Calculated properties

At the DFT (r2SCAN) level, AgGa3Sr (I-4m2, no. 119) shows an average atomic basin volume of strontium from Bader analysis of 19.3 Å³, an average atomic basin volume of silver from Bader analysis of 22.9 Å³ and an average atomic basin volume of gallium from Bader analysis of 21.2 Å³.
According to DFT (r2SCAN), Ca3Pd4As4 (Pmmm) has an average atomic basin volume of calcium from Bader analysis of 13.8 Å³, an average atomic basin volume of palladium from Bader analysis of 21.6 Å³ and an average atomic basin volume of arsenic from Bader analysis of 23.2 Å³.
According to r2SCAN+rVV10, Cd2Eu5FSb5 (Cmcm, no. 63) has an average atomic basin volume of europium from Bader analysis of 21.4 Å³, an average atomic basin volume of cadmium from Bader analysis of 23.4 Å³, an average atomic basin volume of antimony from Bader analysis of 39.4 Å³ and an average atomic basin volume of fluorine from Bader analysis of 14.8 Å³.
At the DFT (r2SCAN) level, Mg2Rh3Sb (P-3m1, no. 164) shows an average atomic basin volume of magnesium from Bader analysis of 5.1 Å³, an average atomic basin volume of rhodium from Bader analysis of 21.2 Å³ and an average atomic basin volume of antimony from Bader analysis of 17.7 Å³.
According to r2SCAN+rVV10, Pu2Te6Tl3U (C2/m, no. 12) has an average atomic basin volume of thallium from Bader analysis of 32.5 Å³, an average atomic basin volume of uranium from Bader analysis of 24.3 Å³, an average atomic basin volume of plutonium from Bader analysis of 23.7 Å³ and an average atomic basin volume of tellurium from Bader analysis of 43.0 Å³.
At the r2SCAN+rVV10 level, AuBiIn4Se8 (R3m, no. 160) shows an average atomic basin volume of bismuth from Bader analysis of 23.1 Å³, an average atomic basin volume of gold from Bader analysis of 28.4 Å³, an average atomic basin volume of indium from Bader analysis of 18.4 Å³ and an average atomic basin volume of selenium from Bader analysis of 31.5 Å³.
According to r2SCAN+U+rVV10, Cl6NaTiTl2 (P-1, no. 2) has an average atomic basin volume of sodium from Bader analysis of 8.5 Å³, an average atomic basin volume of thallium from Bader analysis of 31.2 Å³, an average atomic basin volume of titanium from Bader analysis of 9.4 Å³ and an average atomic basin volume of chlorine from Bader analysis of 29.4 Å³.
According to r2SCAN+rVV10, La3S3Se (R-3, no. 148) has an average atomic basin volume of lanthanum from Bader analysis of 22.2 Å³, an average atomic basin volume of selenium from Bader analysis of 31.2 Å³ and an average atomic basin volume of sulfur from Bader analysis of 31.5 Å³.
According to r2SCAN+rVV10, PbLa2Br2 (R-3m) has an average atomic basin volume of lead from Bader analysis of 45.4 Å³, an average atomic basin volume of lanthanum from Bader analysis of 24.9 Å³ and an average atomic basin volume of bromine from Bader analysis of 41.6 Å³.
According to DFT (r2SCAN), Ga2Ir2MgSr (P-3m1, no. 164) has an average atomic basin volume of strontium from Bader analysis of 19.7 Å³, an average atomic basin volume of magnesium from Bader analysis of 5.3 Å³, an average atomic basin volume of iridium from Bader analysis of 28.7 Å³ and an average atomic basin volume of gallium from Bader analysis of 17.6 Å³.
At the DFT (r2SCAN) level, Ag2CeO2Se2U (P4mm, no. 99) shows an average atomic basin volume of silver from Bader analysis of 18.8 Å³, an average atomic basin volume of cerium from Bader analysis of 18.9 Å³, an average atomic basin volume of uranium from Bader analysis of 19.9 Å³, an average atomic basin volume of oxygen from Bader analysis of 12.4 Å³ and an average atomic basin volume of selenium from Bader analysis of 26.6 Å³.
At the DFT (r2SCAN) level, Co3CuY3 (Cmcm, no. 63) shows an average atomic basin volume of yttrium from Bader analysis of 16.8 Å³, an average atomic basin volume of cobalt from Bader analysis of 20.6 Å³ and an average atomic basin volume of copper from Bader analysis of 18.9 Å³.
At the DFT (r2SCAN) level, TiVW6 (P4/mmm, no. 123) shows an average atomic basin volume of titanium from Bader analysis of 9.3 Å³, an average atomic basin volume of vanadium from Bader analysis of 10.1 Å³ and an average atomic basin volume of tungsten from Bader analysis of 17.4 Å³.
According to DFT (r2SCAN), MgAgAl (Imma) has an average atomic basin volume of magnesium from Bader analysis of 6.9 Å³, an average atomic basin volume of silver from Bader analysis of 28.7 Å³ and an average atomic basin volume of aluminum from Bader analysis of 18.6 Å³.
At the DFT (r2SCAN) level, Ba (Cmcm, no. 63) shows an average atomic basin volume of barium from Bader analysis of 66.1 Å³.
At the r2SCAN+rVV10 level, BrClORu (Imm2, no. 44) shows an average atomic basin volume of ruthenium from Bader analysis of 12.5 Å³, an average atomic basin volume of oxygen from Bader analysis of 12.5 Å³, an average atomic basin volume of bromine from Bader analysis of 27.9 Å³ and an average atomic basin volume of chlorine from Bader analysis of 24.6 Å³.